First-principles data

We ran DFT (r2SCAN) on beta-NaCaAlF6 and found that its electronic band gap at the r2SCAN level without SOC is 8.17 eV.
When MgPd2PtB [No. 123] is calculated with DFT (r2SCAN), the ρλ along the worst axis is 12.1 ×10⁻¹⁶ Ω m².
We ran DFT (PBEsol) on Pd6SbTe2 [I4mm] (+1% biaxial strain in the (001) plane, other dimensions held) and found that its average DOS within approximately ±0.2 eV of the Fermi level is 0.559 states/eV per atom, its energy relative to the unstrained structure is 2.298 meV per atom and its average of the two in-plane principal stresses (tension taken as positive) is 2.113 GPa.
We ran r2SCAN+rVV10 on a (111)-oriented half-Heusler ThRhSb surface (Sb termination above Rh) and found that its workfunction is 4.98 eV.
We ran r2SCAN+rVV10 on CsAgThSe3 [Cmcm] and found that its V/N is 31.1 Å^3/atom.
We ran DFT (r2SCAN) on Al3AsSb2 [No. 156] and found that its ΔHf is -0.34 eV/atom.
We ran HSE06 with spin–orbit coupling on conduction electrons in Zn4InAs3 [No. 166] and found that its thermoelectric power at room temperature and a carrier density of 1e+18 cm⁻³ is -6 μV K⁻¹, its thermoelectric power at room temperature and a carrier density of 1e+20 cm⁻³ is -7 μV K⁻¹ and its thermoelectric power at room temperature and a carrier density of 1e+21 cm⁻³ is -12 μV K⁻¹.
We ran hybrid DFT (HSE06) on SrPtS3 [No. 62] and found that its calculated Eg is 1.34 eV.
We ran DFT (r2SCAN) on Cu4Zn3Ga2 [R-3m] and found that its crystallographic density Dx is 7.99 g/cm^3, its formation energy with respect to competing phases is 23 meV per atom, its atomisation energy per atom is 2.95 eV/atom and its density of states at the Fermi level is 0.25 per eV per atom.
When Sc2N [P63mc] is calculated with DFT (r2SCAN), the real dielectric function ε1(633 nm) is 0.66 and the imaginary part of the dielectric function at 633 nm is 5.1.
When LaMg3Rh4 [No. 123] is calculated with DFT (r2SCAN), the spectral extent of optical hyperbolicity is 0.00 eV and the average interband ε₂ between 800 and 2500 nm is 35.
When a substitutional Li impurity at the Sr site (Li_Sr) in SrY2Si3O10 [No. 2] (growth conditions most conducive to defect formation) is calculated with r2SCAN with HSE06 band edges (remark: further charges may be stable), the defect formation energy at mid-gap is 0.28 eV.
We ran DFT (r2SCAN) on Cs5CuAs2 [No. 166] and found that its V/N is 39.1 Å^3/atom.
When RhSbS [No. 198] is calculated with r2SCAN with spin–orbit coupling (remark: The undoped crystal's own electrons and holes change the coefficient by 10 μV/K or more up to 10¹⁸ per cm³ at 900 K, and the second set's often at heavier doping and lower temperature too. Those values hang on the gap, and on giving electrons and holes the same relaxation time. r2SCAN usually makes a gap too narrow. HSE06 gives these bands a gap of 1.43 eV), the ratio of electrical conductivity to relaxation time at 600 K without doping is 0.0010 ×10¹⁸ per Ω m s and the ratio of electrical conductivity to relaxation time at 900 K without doping is 0.048 ×10¹⁸ per Ω m s.
We ran DFT (r2SCAN) on RbCu3S2 [C2/m] and found that its distance to the convex hull is 39 meV per atom, its atomisation energy per atom is 3.62 eV/atom and its crystallographic density Dx is 5.06 g/cm^3.
When La2In2Ge [No. 63] is calculated with DFT (r2SCAN), the calculated Eg is 0.00 eV.
We ran r2SCAN+rVV10 on In2Mo3O12 [No. 167] and found that its crystallographic density Dx is 3.56 g/cm^3, its formation energy with respect to competing phases is 11 meV per atom and its atomisation energy per atom is 5.41 eV/atom.
We ran DFT (r2SCAN) on perovskite HoScO3 and found that its effective electron mass in the b direction is 1.9 m_0, its electron effective mass along the a axis is 3.3 m_0 and its effective electron mass in the c direction is 4.8 m_0.
When Cu2ZnSiSe4 [No. 31] is calculated with DFT (r2SCAN), the clamped-ion dielectric permittivity ε(∞) is 8.03, the phonon contribution to the static permittivity is 2.08, the n is 2.83, the linear birefringence is 0.102, the sub-gap reflectivity R is 0.229 and the electronic polarizability is 28.3 Å³ per formula unit.
We ran DFT (r2SCAN) on Ni2PdCu9 [No. 123] and found that its orbital-resolved DOS at EF for Ni 3d (eV⁻¹ per Ni atom) is 0.64, its orbital-resolved DOS at EF for Pd 4d (eV⁻¹ per Pd atom) is 0.16 and its orbital-resolved DOS at EF for Cu 3d (eV⁻¹ per Cu atom) is 0.18.
We ran r2SCAN with HSE06 band edges on H at an interstitial site (H_i) in Ga4TiO8 [No. 12] (growth conditions most conducive to defect formation) (remark: further charges may be stable) and found that its defect formation energy at mid-gap is -0.42 eV.
We ran DFT (PBEsol) on In2Si2S3O3 [No. 1] and found that its V/N is 17.1 Å^3/atom.
We ran DFT (r2SCAN) on henmilite Ca2Cu[B(OH)4]2(OH)4 [P-1] and found that its pressure coefficient of the band gap dE_g/dP is -12.7 meV/GPa, its calculated derivative of the band gap with respect to ln V is 0.58 eV, its calculated direct band gap deformation potential ∂Eg,dir/∂ln V is 0.27 eV and its incompressibility K is 45.8 GPa.
We ran r2SCAN+U on Li3WF7 [No. 160] and found that its mean net atomic charge of Li from Bader analysis is 0.93 e, its mean net atomic charge of W from Bader analysis is 2.75 e and its mean net atomic charge of F from Bader analysis is -0.79 e.